DFT results

Crystal	Space group	Theory	Remark	Result
Fe3Co2Pd	P-3m1	MACE-MPA-0 (machine-learned potential)	-	volume of the unit cell (Z = 1) 75.03 Å³
Zr16Al5N12	No. 51	r²SCAN	-	volume of the unit cell 921.4 Å³; number of atoms in the cell 66; volume per atom 13.96 Å³
Pb3Sc4Ge5	No. 8	PBEsol	-	volume of the unit cell (Z = 2) 494.8 Å³
Al8Ni4Y	No. 139	PBE	-	volume of the unit cell (Z = 2) 377.1 Å³
chalcopyrite copper indium diselenide	-	PBEsol	-	volume of the unit cell (16 atoms) 385.1 Å³
LiPuCl5	C2/c	r²SCAN+rVV10	-	volume of the unit cell 800.5 Å³; number of atoms in the cell 28
Z-phase CrNbN	-	MACE-MPA-0 (machine-learned potential)	-	volume of the unit cell (6 atoms) 67.97 Å³
Al3GaSb4	P-43m	PBE	-	volume of the unit cell 241.6 Å³; number of formula units Z 1; volume per atom 30.20 Å³
tellurium trioxide (TeO3)	No. 182	PBEsol+D3(BJ)	-	volume of the unit cell (8 atoms) 85.95 Å³
Al2NiCo	No. 4	r²SCAN	-	volume of the unit cell 94.97 Å³; number of formula units Z 2
ZnPdSrGe2	No. 119	r²SCAN+SOC	-	volume of the unit cell (10 atoms) 197.6 Å³; volume per atom 19.76 Å³
Sn4CoFe	No. 97	r²SCAN	doubtful	volume of the unit cell 228.9 Å³; number of formula units Z 2; volume per atom 19.07 Å³
Al2LaB	No. 180	PBE	-	volume of the unit cell (Z = 3) 225.2 Å³
Ni2Ge3O8	C2/m	r²SCAN	-	volume of the unit cell 264.1 Å³; number of formula units Z 2
Pd4AuAgSn4	Pm	MACE-MPA-0 (machine-learned potential)	-	volume of the unit cell (Z = 1) 200.8 Å³; volume per atom 20.08 Å³
FeRu2Si	No. 123	r²SCAN	-	volume of the unit cell (4 atoms) 50.92 Å³
Ba2SrFeN3	P21/m	r²SCAN	-	volume of the unit cell 299.7 Å³; number of atoms in the cell 14
AgRhBa2	No. 38	r²SCAN	-	volume of the unit cell (8 atoms) 253.5 Å³
SnEu	No. 63	r²SCAN	-	volume of the unit cell 257.8 Å³; number of formula units Z 4
boron carbide (B4C)	No. 5	r²SCAN+rVV10	-	volume of the unit cell 432.6 Å³; number of formula units Z 12; volume per atom 7.210 Å³
ordered In0.75Ga0.25Sb	No. 215	r²SCAN+rVV10	-	volume of the unit cell (8 atoms) 265.2 Å³; volume per atom 33.15 Å³
Ga3AlAs2P2	No. 35	PET-MAD-S 1.6 (machine-learned potential)	-	volume of the unit cell 345.0 Å³; number of formula units Z 2
Rh4Y2Ge3Sb	No. 115	r²SCAN	-	volume of the unit cell (Z = 1) 182.8 Å³
SnAlPbLaO6	No. 216	MACE-MPA-0 (machine-learned potential)	-	volume of the unit cell 498.7 Å³; number of formula units Z 4
Sr2MgAlN3	P212121	r²SCAN	-	volume of the unit cell 416.4 Å³; number of atoms in the cell 28
Zn2MoO7Te	No. 4	r²SCAN+D3	D3 may have made this false	volume of the unit cell 304.5 Å³; number of atoms in the cell 22
ScGeTe4	Cmc21	rev-vdW-DF2	-	volume of the unit cell 701.1 Å³; number of formula units Z 4
Pt2SrSi2	No. 139	PBEsol	-	volume of the unit cell 181.7 Å³; number of formula units Z 2
hcp Zn	P63/mmc	PBE	-	volume of the unit cell (2 atoms) 30.04 Å³
PdV2	No. 65	MEAM (force field)	doubtful: it relaxed to a cell whose proportions differ from the given one's by over 8%	volume of the unit cell (12 atoms) 172.7 Å³; volume per atom 14.39 Å³
La4AlGa3O12	P-1	HSE06	-	volume of the unit cell 230.8 Å³; number of formula units Z 1
WV3	No. 63	PET-OMat-S (machine-learned potential)	-	volume of the unit cell 225.5 Å³; number of atoms in the cell 16